Calculations on Fe3Se (#63) with WC (remark: another spin order may be lower) yield a magnetic moment of 7.85 μB/formula unit. With r2SCAN, we obtain for ScTi3Ga3 (#176) a magnetic moment of 0.00 μB/formula unit. Calculations on Y3C (C2/m) with r2SCAN+rVV10 yield a magnetic moment of 1.07 μB/formula unit. Calculations on Mn2Fe3 (#12) with PBEsol (remark: another spin order may be lower) yield a magnetic moment of 7.95 μB/formula unit. Calculations on ferberite (FeWO4) (P2/c) with LDA+U (remark: other calculations of this phase find no net moment) yield a magnetic moment of 4.00 μB/formula unit. Calculations on K2Cu(CO3)2 (#43) with r2SCAN yield a magnetic moment of 1.00 μB/formula unit. With LDA, we obtain for MnFeB8 (P2/m) a magnetic moment of 0.44 μB/formula unit. With r2SCAN, we obtain for InV4Se8 (#216) a magnetic moment of 7.00 μB/formula unit. With PBE, we obtain for YPt4Al2 (P42/mnm) a magnetic moment of 0.00 μB/formula unit. With r2SCAN, we obtain for Ta6SnC5 (#194) a magnetic moment of 0.00 μB/formula unit. Calculations on Ac3O4 (#220) with r2SCAN yield a magnetic moment of 0.88 μB/formula unit. With r2SCAN+U, we obtain for K4CoO4 (#137) a magnetic moment of 0.00 μB/formula unit. Calculations on RaNiMn2O6 (Cm) with r2SCAN+U (remark: the magnetic order is undecided) yield a magnetic moment of 4.0 μB/formula unit. With PBE, we obtain for honeycomb sodium iridate a magnetic moment of 1.00 μB/formula unit. With r2SCAN+rVV10, we obtain for Li3YIn4 (R32) a magnetic moment of 0.00 μB/formula unit. With r2SCAN, we obtain for TlGa3 (#59) a magnetic moment of 0.00 μB/formula unit. Calculations on YFe6Al6 (#71) with r2SCAN (remark: the magnetic order is undecided) yield a magnetic moment of 12.28 μB/formula unit. Calculations on PdBi (#194) with r2SCAN+rVV10 yield a magnetic moment of 0.00 μB/formula unit. Calculations on cesium cobalt trichloride (#166) with WC (remark: not the ground state) yield a magnetic moment of 2.99 μB/formula unit. Calculations on Mg2SeI2 (Ibam) with r2SCAN yield a magnetic moment of 0.00 μB/formula unit. Calculations on ScFe6In6 (#71) with r2SCAN yield a magnetic moment of 14.81 μB/formula unit. With r2SCAN+U, we obtain for BaFeSi3O9 (#9) a magnetic moment of 4.00 μB/formula unit. With LDA, we obtain for VRh2Sn (#139) (remark: other calculations of this phase find no net moment) a magnetic moment of 1.25 μB/formula unit. With r2SCAN, we obtain for Zr3Co8Cu (#160) a magnetic moment of 9.59 μB/formula unit. With r2SCAN, we obtain for Be2Sb2O7 (#2) a magnetic moment of 0.00 μB/formula unit. Calculations on KNa2Cu2AgAs2 (#12) with r2SCAN yield a magnetic moment of 0.00 μB/formula unit. Calculations on Li4Mg5Zn16Se21Cl4 (I-4m2) with r2SCAN yield a magnetic moment of 0.00 μB/formula unit. Calculations on BiMnVO6 (#102) with PBE+U (remark: another spin order may be lower) yield a magnetic moment of 3.92 μB/formula unit. With r2SCAN, we obtain for Ta2Be2B2H (#187) a magnetic moment of 0.00 μB/formula unit. Calculations on strontium hexafluorotitanate (#87) with r2SCAN yield a magnetic moment of 0.00 μB/formula unit. With BEEF-vdW, we obtain for Fe2Au5Si (#55) (remark: not the ground state) a magnetic moment of 6.06 μB/formula unit. With PBE+U, we obtain for Cs6FeNiO5 (Cm) (remark: another spin order may be lower) a magnetic moment of 2.00 μB/formula unit.